{"compound": "Ta2B", "space_group": "I4/m", "method": "r2SCAN", "crystal density [g/cm³]": 15.20, "E_hull (compound itself excluded from the hull) [meV per atom]": 24, "cohesive energy per atom [eV atom⁻¹]": 7.96, "DOS at EF [per eV per atom]": 0.45, "observed": "Ta2B (C16, I4/mcm): density 15.18 g/cm³ (X-ray density)"}
{"compound": "CsBa2I5", "space_group": "Immm, no. 71", "method": "r²SCAN+rVV10", "minimum Ba–I interatomic distance [Å]": 3.33, "minimum Cs–I interatomic distance [Å]": 4.16}
{"compound": "Sc2WO6", "space_group": "P42/mnm, no. 136", "system": "(110)-oriented surface, outermost layer O, subsurface 2 O", "method": "r2SCAN", "Δz of surface O (positive away from the slab center) [Å]": -0.11}
{"compound": "Ba3GaAlSi2", "space_group": "Imm2, no. 44", "method": "r2SCAN", "CIE L*": 69, "CIE a*": 2, "CIE b*": -4, "C* (CIELAB color)": 5}
{"compound": "La8Si5As", "space_group": "I-4, no. 82", "method": "r2SCAN", "real part ε1 of the complex permittivity for 633 nm light": 5.6, "absorptive part ε2 of the complex permittivity for 633 nm light": 14}
{"compound": "YRhGe2", "space_group": "Immm, no. 71", "method": "r2SCAN", "electric field gradient (EFG) Vzz at rhodium nuclei [×10²¹ V/m²]": -6.71, "EFG asymmetry parameter η at the Rh site": 0.78}
{"compound": "monoclinic AlNbO4", "space_group": "C2/m", "system": "N on O's site, site 4i at 0.36 0 0.3", "method": "r²SCAN with HSE06 band edges", "charge-state transition level (+1/0) referenced to the VBM [eV]": 1.16, "charge-state transition level (+1/0) under the CBM [eV]": 3.95, "charge-state transition level (0/-1) referenced to the VBM [eV]": 2.27, "charge-state transition level (0/-1) under the CBM [eV]": 2.85}
{"compound": "LiCePO", "space_group": "P4/nmm, no. 129", "method": "r2SCAN", "occupation n_5d per Ce atom": 1.7, "centroid of the occupied Ce 5d PDOS (E_VBM = 0) [eV]": -4.02, "occupation n_4f per Ce atom": 1.0, "centroid of the occupied Ce 4f PDOS (E_VBM = 0) [eV]": -1.83, "occupation n_3p per P atom": 4.1, "centroid of the occupied P 3p PDOS (E_VBM = 0) [eV]": -1.60}
{"compound": "cubic CsCl(110) grown on monoclinic TiS3(001)", "method": "r²SCAN+rVV10 with HSE06 band edges", "VBO (CsCl − TiS3) [eV]": -0.850, "CBO (CsCl − TiS3) [eV]": 4.65}
{"compound": "Co5FeS8", "space_group": "F-43m", "system": "at 600 K", "method": "r2SCAN", "median MFP of heat-carrying phonons [nm]": 48, "median speed of heat-carrying phonons [km/s]": 3.3, "median heat-carrier lifetime [ps]": 12}
{"compound": "Ta2IrAl3", "space_group": "P63/mmc, no. 194", "method": "HSE06", "calculated E_gap [eV]": 0.00}
{"compound": "Ruddlesden-Popper Ba2ZrO4", "space_group": "I4/mmm, no. 139", "system": "gadolinium atom occupying a zirconium lattice site, 1 in 5", "method": "HSE06", "calculated widest gap in the density of states around EF [eV]": 3.617, "calculated ε(lowest unoccupied) − ε(highest occupied) [eV]": 1.206, "net magnetic moment of the simulation cell (spin only) [μ_B]": 6, "largest local magnetic moment (spin contribution) [μ_B]": 6.742}